Simulation summary

| formula | method | valence offset (film less substrate) [eV] | conduction offset (film less substrate) [eV] |
|---|---|---|---|
| P-3m1 MgI2 (0001)/R-3m Sr3V2O8 (0001) heterointerface | r2SCAN+rVV10 with HSE06 band edges | -1.20 | -2.29 |